SevenNet-0 (machine-learned potential) predicts that cuprite Cu$_2$O has a unit cell volume of 78.49 Å³ and a number of atoms in the cell of 6.
LDA gives brucite (MgH$_2$O$_2$) a unit cell volume of 37.01 Å³ and a number of atoms in the cell of 5.
r²SCAN gives CuCdBi [F$\bar{4}$3m, cubic] a unit cell volume of 270.9 Å³ and a number of atoms in the cell of 12.
mBEEF predicts that KInH$_2$F$_4$ [I422, tetragonal] has a unit cell volume (16 atoms) of 237.5 Å³.
r2SCAN+D4 predicts that GaB$_2$F$_7$ [P1, triclinic] has a unit cell volume (Z = 1) of 138.7 Å³ and a volume per atom of 13.87 Å³.
r²SCAN predicts that Co$_2$Se$_3$S [R$\bar{3}$, rhombohedral] has a unit cell volume (hexagonal axes) of 587.9 Å³ and a number of formula units Z of 6.
r2SCAN+rVV10 gives GeSiS$_4$ [I$\bar{4}$, tetragonal] a unit cell volume of 269.4 Å³ and a number of formula units Z of 2.
PBE predicts that Cs3NbAl2Ge3 [P-62m] has a unit cell volume (Z = 1) of 318.4 Å³.
MACE-MPA-0 (machine-learned potential) gives NbVFe$_6$ [P$\bar{6}$m2, hexagonal] a unit cell volume of 98.61 Å³ and a number of atoms in the cell of 8.
r²SCAN gives NbAl [I4$_1$/amd, tetragonal] a unit cell volume of 134.4 Å³, a number of atoms in the cell of 8 and a volume per atom of 16.80 Å³.
r2SCAN+rVV10 gives Rb$_2$H$_2$Te [C2/c, monoclinic] a unit cell volume of 603.4 Å³ and a number of atoms in the cell of 20.
MACE-MPA-0+D3(BJ) (machine-learned potential) gives ordered BaGe$_{0.5}$Si$_{0.5}$N$_2$ [I$\bar{4}$, tetragonal] a unit cell volume (16 atoms) of 239.6 Å³ and a volume per atom of 14.98 Å³.
vdW-DF-cx gives NaMgZnBO$_3$Br$_2$ [R3, rhombohedral] a unit cell volume (hexagonal axes, Z = 3) of 581.0 Å³.
PBEsol predicts that ScHfN [P3m1, trigonal] has a unit cell volume (3 atoms) of 46.19 Å³.
r²SCAN predicts that SrNi$_2$As$_2$ [I4/mmm, tetragonal] has a unit cell volume (Z = 2) of 182.6 Å³.
r²SCAN gives HfZr$_2$N$_4$ [Cmcm, orthorhombic] a unit cell volume (28 atoms) of 340.2 Å³.
PBEsol predicts that LiGaAl [Cmmm, orthorhombic] has a unit cell volume (Z = 4) of 187.2 Å³ and a volume per atom of 15.60 Å³.
HSE06 gives BaTcN3 [Cmcm] a unit cell volume of 321.2 Å³ and a number of atoms in the cell of 20.
PBE+D3(BJ) gives HfTiAs$_2$Br$_2$ [Pm, monoclinic] a unit cell volume of 141.5 Å³ and a number of formula units Z of 1.
PBEsol predicts that In5GaBAlP8 [Pm] has a unit cell volume of 353.2 Å³, a number of formula units Z of 1 and a volume per atom of 22.08 Å³.
PET-OMat-S (machine-learned potential) predicts that MoRu4Ge3 [I4/mmm] has a unit cell volume (Z = 2) of 228.9 Å³ and a volume per atom of 14.31 Å³.
SevenNet-0 (machine-learned potential) predicts that EuZnIn [Imm2] has a unit cell volume of 307.0 Å³ and a number of formula units Z of 4.
r2SCAN+D3(BJ)-ATM gives C9H7N5 [P-1] a unit cell volume (42 atoms) of 423.0 Å³.
r2SCAN+D4 predicts that Sb4Br3 [P-1] has a unit cell volume (Z = 2) of 510.6 Å³.